Simulation summary

## AlB2P2Sb (#156)
r2SCAN meta-GGA results
electron effective mass: 0.36 m_0

## AgRhS2 (R-3m)
SCAN results
electron effective mass: 0.31 m_0

## Li5PS4Cl2 (#38)
r2SCAN meta-GGA results
electron effective mass: 1.20 m_0

## LiCuAl2S4 (I-4)
r2SCAN meta-GGA results
electron effective mass: 0.43 m_0

## CaZnO2 (#152)
DFT (PBEsol) results
electron effective mass: 0.38 m_0

## Ag3NbS2TeSe (#8)
DFT (PBEsol) results
remark: doubtful
electron effective mass: 1.14 m_0

## KAgCoBr4 (#82)
r²SCAN+U+rVV10 results
electron effective mass: 26.00 m_0

## Cd4OS3 (#31)
LAK results
electron effective mass: 0.16 m_0

## Na3Ca2PaO6 (C2/m)
r2SCAN meta-GGA results
electron effective mass: 24.00 m_0

## C12H12N2Te2 (#2), at 2 GPa
r²SCAN+rVV10 results
electron effective mass: 0.86 m_0

## C13H10O3 (#2)
r²SCAN+rVV10 results
electron effective mass: 10.00 m_0

## TiI2Cl (#38)
r²SCAN+U+rVV10 results
electron effective mass: 7.90 m_0